DFT results

1. Ba3Ca2Au4 in C2/m: r2SCAN meta-GGA reflectance (λ = 450 nm) 28 %, reflectance (λ = 550 nm) 60 %, reflectance (λ = 633 nm) 67 %, reflectance (λ = 650 nm) 68 %